Calculated properties

With r2SCAN, we obtain for tetragonal ZnNbTi6 (P4/mmm, tetragonal) a hull distance of 69 meV/atom, a cohesive energy per atom of 4.50 eV per atom, a density of states at the Fermi energy of 1.15 per eV per atom, a γ_bare of 21.68 mJ/(mol K²) and a crystal density of 5.45 g/cm³.
Calculations on DyCl3 (Cmcm) with r2SCAN+rVV10 yield a vibrational contribution to the entropy at 50 K of 14.8 J/(mol K), a vibrational contribution to the entropy at 100 K of 45.2 J/(mol K), a vibrational contribution to the entropy at 200 K of 97.6 J/(mol K), a vibrational contribution to the entropy at 298 K of 133.6 J/(mol K), a vibrational contribution to the entropy at 600 K of 200.8 J/(mol K) and a vibrational contribution to the entropy at 1000 K of 251.2 J/(mol K). In experiments on DyCl3 (monoclinic, AlCl3 type, C2/m), the standard entropy is 175.4 J/(mol K) (298 K).
With r2SCAN+rVV10, we obtain for melt-quenched amorphous (HfO2)0.57(MgO)0.43 (remark: a learned potential made the glass) a S_vib(300 K) of 2.29 k_B per atom and a zero point energy EZP of 68.9 meV/atom.
Calculations on monoclinic In3Au2Sr (C2/m, monoclinic) with r2SCAN yield a hull distance of 22 meV/atom, a cohesive energy per atom of 3.19 eV per atom, a density of states at the Fermi energy of 0.36 per eV per atom, a γ_bare of 5.04 mJ/(mol K²), a crystal density of 9.26 g/cm³ and a DFT+SOC formation energy of -0.556 eV per atom.
Calculations on tetragonal AuTa (P4/nmm, tetragonal) with r2SCAN yield a hull distance of 36 meV/atom, a cohesive energy per atom of 5.80 eV per atom, a density of states at the Fermi energy of 0.69 per eV per atom, a γ_bare of 3.26 mJ/(mol K²), a crystal density of 17.82 g/cm³ and a DFT+SOC formation energy of -0.125 eV per atom.
With PBEsol+DMFT, we obtain for CoRuNi16 (C2/m) a Sommerfeld coefficient γ of 293.4 mJ/(mol K²).
Calculations on monoclinic Co2NiSiO4 (Cm, monoclinic) with r2SCAN+U yield a constant-volume heat capacity (Cv, 50 K) of 27.2 J/(mol K), a constant-volume heat capacity (Cv, 100 K) of 68.0 J/(mol K), a constant-volume heat capacity (Cv, 200 K) of 120.8 J/(mol K), a constant-volume heat capacity (Cv, 298 K) of 148.8 J/(mol K), a constant-volume heat capacity (Cv, 600 K) of 181.6 J/(mol K) and a constant-volume heat capacity (Cv, 1000 K) of 192.8 J/(mol K).
With r2SCAN, we obtain for monoclinic CuBiSrS3 (P21/m, monoclinic) a constant-volume heat capacity (Cv, 50 K) of 55.2 J/(mol K), a constant-volume heat capacity (Cv, 100 K) of 102.6 J/(mol K), a constant-volume heat capacity (Cv, 200 K) of 133.8 J/(mol K), a constant-volume heat capacity (Cv, 298 K) of 142.2 J/(mol K), a constant-volume heat capacity (Cv, 600 K) of 147.6 J/(mol K) and a constant-volume heat capacity (Cv, 1000 K) of 148.8 J/(mol K).
With r2SCAN+rVV10, we obtain for melt-quenched amorphous (SiO2)0.718(Al2O3)0.192(P2O5)0.09 (remark: a learned potential made the glass) a S_vib(300 K) of 1.72 k_B per atom and a zero point energy EZP of 102 meV/atom.
Calculations on triclinic C8H6O2N2S4 (P-1, triclinic) with r2SCAN+rVV10 yield a vibrational contribution to the entropy at 50 K of 40 J/(mol K), a vibrational contribution to the entropy at 100 K of 99 J/(mol K), a vibrational contribution to the entropy at 200 K of 207 J/(mol K), a vibrational contribution to the entropy at 298 K of 297 J/(mol K), a vibrational contribution to the entropy at 600 K of 517 J/(mol K) and a vibrational contribution to the entropy at 1000 K of 730 J/(mol K).
With r2SCAN, we obtain for InTiS2 (R-3m) a hull distance of 19 meV/atom, a cohesive energy per atom of 4.43 eV per atom, a density of states at the Fermi energy of 0.53 per eV per atom, a γ_bare of 4.96 mJ/(mol K²) and a crystal density of 4.41 g/cm³.
With r2SCAN, we obtain for Pu3GeC (P63/mmc) a hull distance of 0.0 meV/atom, a cohesive energy per atom of 4.79 eV per atom, a density of states at the Fermi energy of 0.93 per eV per atom, a γ_bare of 11.00 mJ/(mol K²), a crystal density of 12.77 g/cm³ and a DFT+SOC formation energy of -0.538 eV per atom.